DFT results

When GeS (Pmma) is calculated with r²SCAN+rVV10, the unit cell volume is 105.1 Å³ and the number of formula units Z is 2. When NbGaGe (Cmcm) is calculated with DFT (r2SCAN), the cell volume (Z = 4) is 195.5 Å³ and the volume per atom is 16.29 Å³. When NiCuP (F-43m) is calculated with DFT (r2SCAN), the volume of the conventional unit cell is 150.2 Å³ and the number of atoms in the cell is 12. We ran DFT (r2SCAN) on Cd4SnS5 (I4/mmm) and found that its volume of the conventional unit cell (Z = 2) is 421.6 Å³. We ran DFT (r2SCAN) on Hf2CoRhSb2 (I-42d) and found that its cell volume is 466.1 Å³ and its number of formula units Z is 4. We ran DFT (PBEsol) on Mg4PdGa (I422) and found that its cell volume is 228.3 Å³ and its number of atoms in the cell is 12. We ran DFT (r2SCAN) on RhCuAl2 (C2/m) and found that its unit cell volume is 108.5 Å³ and its number of atoms in the cell is 8. When CsNaS (P63/mmc) is calculated with DFT (PBEsol), the volume of the conventional unit cell (6 atoms) is 187.5 Å³ and the volume per atom is 31.25 Å³. When KLuS2 (R-3m) is calculated with PET-MAD-S 1.6 (machine-learned potential), the unit cell volume (hexagonal axes, 12 atoms) is 294.3 Å³ and the volume per atom is 24.53 Å³. When C20H12Cl2N4O4 (Cc) is calculated with r²SCAN+D3(BJ), the conventional cell volume (Z = 4) is 1747 Å³ and the volume per atom is 10.40 Å³. When Ti2CoNiIr2Al2 (P-4m2) is calculated with DFT (r2SCAN), the volume of the conventional unit cell (8 atoms) is 107.9 Å³. When TaNb3BiN3 (Cm) is calculated with DFT (r2SCAN), the unit cell volume is 241.9 Å³ and the number of atoms in the cell is 16. When CaPbF6 (Fm-3m) is calculated with hybrid DFT (HSE06), the volume of the conventional unit cell (32 atoms) is 642.9 Å³. We ran DFT-LDA on Hg6ZnS7 (I-4m2) and found that its conventional cell volume is 668.1 Å³ and its number of formula units Z is 2. When Tl8PaSe6 (R-3) is calculated with r²SCAN+rVV10, the volume of the conventional unit cell (hexagonal axes) is 1432 Å³, the number of formula units Z is 3 and the volume per atom is 31.82 Å³. When La5Zn4 (C2/m) is calculated with DFT (r2SCAN), the volume of the conventional unit cell is 519.5 Å³ and the number of atoms in the cell is 18. We ran DFT (r2SCAN) on InGaAl2N4 (Pmm2) and found that its conventional cell volume is 94.39 Å³ and its number of formula units Z is 1. When cubic V3Si is calculated with DFT (PBEsol), the volume of the conventional unit cell (8 atoms) is 100.6 Å³. When HfTiTe4 (P2/m) is calculated with r²SCAN+D3(BJ), the unit cell volume (6 atoms) is 173.4 Å³. When KLaTi2O6 (Amm2) is calculated with DFT (PBEsol), the cell volume V (Z = 2) is 235.8 Å³. We ran MACE-MPA-0 (machine-learned potential) on AuCu2Sn (Amm2) and found that its conventional cell volume (Z = 4) is 264.5 Å³ and its volume per atom is 16.53 Å³. When YAlO3 (R-3c) is calculated with DFT (PBE), the cell volume (hexagonal axes, Z = 6) is 311.8 Å³. We ran rigid-ion Morse (force field) on Ca4Ti3O10 (I4/mmm) and found that its unit cell volume is 402.4 Å³, its number of formula units Z is 2 and its volume per atom is 11.84 Å³. When Cu24Al5 (I-43m) is calculated with DFT (r2SCAN), the conventional cell volume (58 atoms) is 699.5 Å³.